Task: estimate the r2SCAN result for tetragonal Ag₂GaAlS₄ in I4̄ (at 300 K).
Answer: κph ∥ a 0.99 W/m-K, b-direction phonon thermal conductivity kph 0.99 W/m-K and κph ∥ c 0.79 W/m-K